Computed values

Q: What does r2SCAN give for F5 Pd2 (space group C222₁)?
A: The total magnetic moment is 0.00 μB per formula unit.

Q: What does r2SCAN give for MgBeC4 (space group P42/nnm)?
A: The total magnetic moment is 0.00 μB per formula unit.

Task: estimate the HSE06+D3 result for Ag2CdSnTe4 (space group I-42m).
Answer: total magnetic moment 0.00 μB per formula unit

Q: What does LDA give for Ga4 Mn1 (space group Im-3m) (remark: in its own antiferromagnetic order)?
A: The total magnetic moment is 0.00 μB per formula unit.

Q: What does OFR2 give for Co1 Fe4 Ge2 Ir1 (space group P-4m2) (remark: another spin order may be lower)?
A: The total magnetic moment is 10.25 μB per formula unit.

Task: estimate the PBEsol result for Mn1 O14 Sn2 Sr6 Ti1 (space group Amm2) (remark: another spin order may be lower).
Answer: total magnetic moment 3.00 μB per formula unit

Task: estimate the r2SCAN result for N9 Ta8 (space group P6₃/mcm).
Answer: total magnetic moment 0.00 μB per formula unit

Task: estimate the r²SCAN+rVV10 result for Co1 Ge1 N1 S2 (space group P6₃/mmc).
Answer: total magnetic moment 0.00 μB per formula unit

Q: What does r2SCAN give for Cr2 Mo1 S6 (space group C2/m) (remark: another spin order may be lower)?
A: The total magnetic moment is 3.19 μB per formula unit.

Task: estimate the r²SCAN+rVV10 result for K2 Sb2 Th1 (space group P-3m1).
Answer: total magnetic moment 0.00 μB per formula unit

Q: What does r2SCAN give for Ac1 Ni1 O3 (space group Pm-3m)?
A: The total magnetic moment is 1.0 μB per formula unit.

Q: What does r²SCAN+rVV10 give for Ni2 S1 Se1 (space group P4/nmm)?
A: The total magnetic moment is 0.00 μB per formula unit.

Task: estimate the r2SCAN result for Al1 Cr4 (space group R-3m).
Answer: total magnetic moment 0.00 μB per formula unit

Task: estimate the r2SCAN result for Ba2 O6 Pa1 Tm1 (space group Fm-3m) (remark: 4f moments left out).
Answer: total magnetic moment 0.00 μB per formula unit

Task: estimate the r2SCAN result for Ca2 Mo1 O4 (space group Pbam).
Answer: total magnetic moment 2.00 μB per formula unit

Task: estimate the r2SCAN result for CaCu5-type LaCo5 (space group P6/mmm).
Answer: total magnetic moment 7.71 μB per formula unit